Computed values

tetragonal LaTcRuSi2 [I-4m2] by DFT-r2SCAN => total magnetic moment per formula unit 0.00 μB
cubic Na2CaAs [F-43m] by r2SCAN+rVV10 => total magnetic moment per formula unit 0.00 μB
trigonal Ta2Ti3C2N3 [P3m1] by DFT-HSE06 (remark: another spin order may be lower) => total magnetic moment per formula unit 1.94 μB
orthorhombic Ba5(BO3)3(CN) [C222_1] by DFT-r2SCAN => total magnetic moment per formula unit 0.00 μB
hexagonal La2CoNi7Zn2 [P-6m2] by DFT-r2SCAN (remark: another spin order may be lower) => total magnetic moment per formula unit 2.19 μB
TaNbC [P3m1] by DFT-r2SCAN => total magnetic moment per formula unit 0.00 μB
hexagonal HoCuPb [P6_3/mmc] by DFT-r2SCAN (remark: 4f moments left out) => total magnetic moment per formula unit 0.00 μB
orthorhombic Ti4PdZnGa10 [Immm] by DFT-r2SCAN => total magnetic moment per formula unit 0.00 μB
KIF6 [Fm-3m] by DFT-PBE => total magnetic moment per formula unit 0.00 μB
trigonal TiBr2 [P-3m1] by vdW-DF2 (remark: in its own antiferromagnetic order) => total magnetic moment per formula unit 0.00 μB
rhombohedral YCuS2 [R-3m] by DFT-PBE => total magnetic moment per formula unit 0.00 μB
rhombohedral Tl2ZrBr6 [R-3] by r2SCAN+rVV10 => total magnetic moment per formula unit 0.00 μB
trigonal KAlMo2O8 [P-3m1] by DFT-HSE06 => total magnetic moment per formula unit 0.00 μB
rhombohedral Pa2AsSe [R-3m] by DFT-r2SCAN => total magnetic moment per formula unit 0.00 μB
tetragonal Co2Ni2GePb [P4mm] by SOGGA (remark: another spin order may be lower) => total magnetic moment per formula unit 1.29 μB
tetragonal Ti3Cu2 [I4/mmm] by revTPSS => total magnetic moment per formula unit 0.00 μB
hexagonal PrGa2 [P6/mmm] by DFT-r2SCAN (remark: 4f moments left out) => total magnetic moment per formula unit 0.00 μB
tetragonal ZnIn2GeN4 [I-42m] by r2SCANh => total magnetic moment per formula unit 0.00 μB
Li3UO4 [Cmmm] by DFT-HSE06 (remark: another spin order may be lower) => total magnetic moment per formula unit 1.00 μB
orthorhombic La2AuNBr2 [Ibam] by DFT-r2SCAN => total magnetic moment per formula unit 0.00 μB
orthorhombic CoSbS [Pca2_1] by DFT-r2SCAN => total magnetic moment per formula unit 0.00 μB
Bi2GeI2 [R-3m] by rev-vdW-DF2 => total magnetic moment per formula unit 0.00 μB
hexagonal Cd(SH)I [P6_3mc] by r2SCAN+rVV10 => total magnetic moment per formula unit 0.00 μB
SrCaPb [Pnma] by HSE06+D3 => total magnetic moment per formula unit 0.00 μB
Na8TiAs4 [Fd-3m] by DFT-r2SCAN => total magnetic moment per formula unit 0.00 μB
monoclinic CaFeO(AsO4) [C2/c] by r2SCAN+rVV10 => total magnetic moment per formula unit 0.00 μB
cubic USn3 [Pm-3m] by DFT (LDA) (remark: not the ground state; doubtful) => total magnetic moment per formula unit 0.59 μB
LiBiTe2 [Fd-3m] by r2SCAN+rVV10 => total magnetic moment per formula unit 0.00 μB
monoclinic LiMn4O8 [Cm] by r2SCAN+U => total magnetic moment per formula unit 0.00 μB
Y3Se4 [C2/m] by r2SCAN+rVV10 => total magnetic moment per formula unit 0.00 μB
orthorhombic Ga2MnWO8 [Cmmm] by DFT-HSE06 (remark: other calculations of this phase find no net moment) => total magnetic moment per formula unit 3.0 μB
orthorhombic MgThS3 [Cmcm] by DFT-HSE06 => total magnetic moment per formula unit 0.00 μB